First-principles data

Formula  Space group  Method  Result
Fe2ClI5  Amm2  r²SCAN+rVV10  volume of the unit cell 512.7 Å³; number of atoms in the cell 16
ordered PbZr0.5Ti0.5O3  P4/mmm, No. 123  PBEsol  volume of the unit cell (10 atoms) 131.4 Å³
2H-BaNiO3  P63/mmc  r²SCAN+rVV10  volume of the unit cell 130.2 Å³; number of formula units Z 2; volume per atom 13.02 Å³
ordered Al0.75In0.25P0.75As0.25  Pmm2, No. 25  GFN1-xTB (tight binding)  volume of the unit cell (8 atoms) 180.5 Å³
HoNiAl  P-62m, No. 189  r2SCAN  volume of the unit cell 158.7 Å³; number of formula units Z 3; volume per atom 17.63 Å³
rock-salt YAs  Fm-3m  PBEsol  volume of the unit cell (8 atoms) 190.1 Å³
W18O49  P2/m, No. 10  BLYP  volume of the unit cell (67 atoms) 925.3 Å³
cubic FeS2  -  PBE  volume of the unit cell (12 atoms) 157.8 Å³; volume per atom 13.15 Å³
HfVTi2Si4  Pmm2, No. 25  r2SCAN  volume of the unit cell (8 atoms) 121.3 Å³
Y2Pt3CuAl2  P3m1, No. 156  r²SCAN+rVV10  volume of the unit cell 145.9 Å³; number of formula units Z 1
PbYCuSe2S  Cmcm, No. 63  r2SCAN  volume of the unit cell (24 atoms) 555.1 Å³
Pt2In3  C2/m, No. 12  HSE06  volume of the unit cell 200.7 Å³; number of atoms in the cell 10
Ca2TiPb3O10  P-1, No. 2  MACE-MPA-0+D3(BJ) (machine-learned potential)  volume of the unit cell 222.7 Å³; number of formula units Z 1; volume per atom 13.92 Å³
CaCdGa3  I-4m2, No. 119  OFR2  volume of the unit cell (10 atoms) 203.3 Å³
Ag2GeS2Te  Cmc21, No. 36  PBEsol  volume of the unit cell (Z = 4) 583.1 Å³
Ta2WGe2  P4/mbm, No. 127  r²SCAN+SOC  volume of the unit cell 160.4 Å³; number of formula units Z 2; volume per atom 16.04 Å³
Rb3Ta2AsS11  Cc, No. 9  BEEF-vdW  volume of the unit cell (68 atoms) 1953 Å³; volume per atom 28.72 Å³
Ca3Hg3As2Sb  P-62m  r2SCAN  volume of the unit cell (9 atoms) 231.0 Å³; volume per atom 25.67 Å³
GeBiSbTe4  I-4m2  vdW-DF-C09  volume of the unit cell (Z = 2) 455.8 Å³; volume per atom 32.55 Å³
PtTe  Cmcm, No. 63  r²SCAN+SOC  volume of the unit cell 178.3 Å³; number of atoms in the cell 8
MnTiIrO6  P312, No. 149  r²SCAN+U  volume of the unit cell (9 atoms) 94.50 Å³
BaMgC2O6  R-3c  PBE  volume of the unit cell (hexagonal axes, 60 atoms) 760.7 Å³
Li2NiP2  I-4m2, No. 119  r2SCAN  volume of the unit cell 133.7 Å³; number of atoms in the cell 10
InHfSe3  P-3m1, No. 164  r²SCAN+rVV10  volume of the unit cell 267.6 Å³; number of atoms in the cell 10